DFT results

* ClCs2F5MnNa (I4mm): r2SCAN meta-GGA unit-cell volume 388.2 Å³, number of atoms in the cell 20
* Ba2Ge5Rh4 (Cmcm): r2SCAN meta-GGA unit-cell volume (Z = 4) 893.6 Å³
* GeLaTa (P4/nmm): DFT (PBEsol) unit-cell volume 135.6 Å³, number of formula units Z 2
* NbNi4Rh (F-43m): PET-OMat-S (machine-learned potential) unit-cell volume (Z = 4) 295.3 Å³, volume per atom 12.31 Å³
* B8Hf5In2 (C2/m): r2SCAN meta-GGA unit-cell volume (Z = 2) 370.8 Å³
* BiBr6Fr2Li (Fm-3m): r2SCAN+rVV10 unit-cell volume (Z = 4) 1377 Å³
* AuPdYZn (R3m): r2SCAN meta-GGA unit-cell volume (hexagonal axes, Z = 3) 232.0 Å³
* As3N5 (C2/c): DFT (PBEsol) unit-cell volume 494.0 Å³, number of atoms in the cell 32, volume per atom 15.44 Å³
* α-Sn: DFT-LDA unit-cell volume 271.7 Å³, number of atoms in the cell 8
* BaCaF4 (R-3m): DFT (PBEsol) unit-cell volume (hexagonal axes) 294.8 Å³, number of atoms in the cell 18
* P5Y6 (C2/m): r2SCAN meta-GGA unit-cell volume (Z = 2) 539.4 Å³
* CuMo (P4/nmm): r2SCAN meta-GGA unit-cell volume 55.67 Å³, number of formula units Z 2
* La2Mg3Sr (P4/mmm): r2SCAN meta-GGA unit-cell volume 199.8 Å³, number of formula units Z 1
* sapphire (Al2O3): r2SCAN meta-GGA unit-cell volume (hexagonal axes, Z = 6) 255.0 Å³
* Al2PSb (P3m1): PET-MAD-S 1.6 (machine-learned potential) unit-cell volume (4 atoms) 99.31 Å³
* C7Si5 (P3m1): GFN1-xTB (tight binding) unit-cell volume (Z = 1) 125.4 Å³
* Ba4CaO15Zr5 (P4/mmm): r2SCAN meta-GGA unit-cell volume (25 atoms) 366.8 Å³
* Cl2CsO6Rb (R3m): SevenNet-0 (machine-learned potential) unit-cell volume (hexagonal axes, 30 atoms) 615.5 Å³, volume per atom 20.52 Å³
* Mo2N (P-31m): rMS-RPBEl unit-cell volume (9 atoms) 109.7 Å³
* Ag3CuGe2S4Te2 (P1): r2SCAN+D3(BJ) unit-cell volume (Z = 1) 282.4 Å³
* Zn2Sb(BO3)3 (P-3c1): r2SCAN+rVV10 unit-cell volume 289.5 Å³, number of formula units Z 2, volume per atom 9.650 Å³
* Co7Al3 (C2/m): r2SCAN meta-GGA unit-cell volume (Z = 2) 228.4 Å³, volume per atom 11.42 Å³
* AlY (Pbcm): r2SCAN meta-GGA unit-cell volume 376.6 Å³, number of formula units Z 8, volume per atom 23.54 Å³
* PbGe2SiO8 (C2): DFT (PBE) unit-cell volume (Z = 2) 390.7 Å³
* NbO10Ta2V (Amm2): DFT (PBE) unit-cell volume 468.7 Å³, number of atoms in the cell 28
* LaPb2S3 (P-3m1): r2SCAN meta-GGA unit-cell volume (Z = 1) 165.4 Å³
* IrMo3Te5 (P-1): r2SCAN+rVV10 unit-cell volume (Z = 8) 1786 Å³
* vacancy-ordered double perovskite Cl6Cs2Pt (Fm-3m): DFT (PBE) unit-cell volume (Z = 4) 1082 Å³, volume per atom 30.07 Å³
* CsNiC2N2Br (I4/mmm): r2SCANh unit-cell volume 588.4 Å³, number of formula units Z 4, volume per atom 21.02 Å³
* BaI4Sn (C2/m): r2SCAN+rVV10 unit-cell volume (Z = 2) 547.0 Å³
* ScAl2B2N5 (R3m): DFT (PBEsol) unit-cell volume (hexagonal axes) 279.0 Å³, number of atoms in the cell 30, volume per atom 9.299 Å³
* HfRhTi4 (C2/m): r2SCAN meta-GGA unit-cell volume 205.6 Å³, number of formula units Z 2, volume per atom 17.13 Å³